PBEsol run on ScInGe (space group Cmcm) finished: D_calc = 6.371 g/cc, avg. NN distance rNN = 2.799 angstrom, lattice parameter a = 4.185 angstrom, b-axis length = 10.14 angstrom, lattice constant c = 5.709 angstrom, average In-site bond length (10 nearest neighbors) = 2.982 angstrom
r²SCAN run on Pt2Zn2Ga (space group P-3m1) finished: density of states at the Fermi energy = 0.39 per eV per atom